Calculated properties

We ran r2SCAN meta-GGA on a neutral O-site vacancy (V_O) in O11 Ta2 Te2 [Pnma] (O-rich) and found that its formation energy E_f is 2.4 eV.
We ran r2SCAN meta-GGA on a neutral Sn-on-Pd antisite (next to 3 Sn and 6 Y) in YPdSn [P31m] (27-atom cell, from the pure elements) and found that its formation energy E_f is 1.7 eV.
We ran GGA-PBEsol on a neutral Ni interstitial in RuNi3Si8 [Fmmm] (24-atom cell, from the pure elements) and found that its formation energy E_f is 0.0 eV.
When a neutral Nb-site vacancy (V_Nb) (site 2 of 5) in Nb5 P8 Ta3 [Cm] (32-atom cell, from the pure elements) is calculated with GGA-PBEsol, the formation energy E_f is 4.8 eV.
When a neutral In vacancy in BaPt2In3 [C2/m] (In-rich) is calculated with r2SCAN meta-GGA, the formation energy E_f is 1.1 eV.
When a neutral Zn vacancy in MgCd2ZnO4 [P1] (32-atom cell, from the pure elements) is calculated with DFT-LDA (remark: doubtful: it includes the strain energy of another functional's geometry), the formation energy E_f is 6.6 eV.
When a neutral Fe-on-Sn antisite (Fe_Sn) in Fe1 Rh2 Sn1 [I4/mmm] (32-atom cell, from the pure elements) is calculated with GGA-PBEsol, the formation energy E_f is 1.3 eV.
We ran r2SCAN meta-GGA on a neutral In-site vacancy (V_In) in brownmillerite Sr2In2O5 (site 4b at 0.25 0.56 0.03, In-rich) and found that its formation energy E_f is 5.9 eV.
When a neutral Mg-site vacancy (V_Mg) in Ag1 Mg1 Pd2 [P4/mmm] (32-atom cell, from the pure elements) is calculated with rev-vdW-DF2 (remark: doubtful: it includes the strain energy of another functional's geometry), the formation energy E_f is 3.2 eV.
We ran r2SCAN meta-GGA on a neutral Ru-site vacancy (V_Ru) in P12 Ru19 Tb5 [P-62m] (site 1a at 0 0 0, Ru-rich) and found that its formation energy E_f is 0.3 eV.
When a neutral Si-on-Pd antisite in Ba2Pd6SiP [R-3m] (30-atom cell, from the pure elements) is calculated with PET-MAD-S 1.6 (machine-learned potential), the formation energy E_f is 0.9 eV.
When a neutral Zr-site vacancy (V_Zr) in C3 Hf2 Zr1 [P-3m1] (Zr-rich) is calculated with r2SCAN meta-GGA, the formation energy E_f is 8.9 eV.
When a neutral Si-site vacancy (V_Si) (site 7 of 11) in C1 Ge4 Si11 [Cm] (32-atom cell, from the pure elements) is calculated with GGA-PBEsol, the formation energy E_f is 2.5 eV.
We ran r2SCAN meta-GGA on a neutral P-site vacancy (V_P) in Mo1 Ni1 P1 [P-62m] (site 2d at 1/3 2/3 0.5, P-rich) and found that its formation energy E_f is 2.9 eV.
We ran r2SCAN meta-GGA on a neutral Ca-site vacancy (V_Ca) in Ca1 Ir1 Zn3 [Cmcm] (Ca-rich) and found that its formation energy E_f is 1.6 eV.
We ran r2SCAN meta-GGA on a neutral In vacancy in Ni6In2BiSb [P-6m2] (30-atom cell, from the pure elements) (remark: doubtful) and found that its formation energy E_f is 2.9 eV.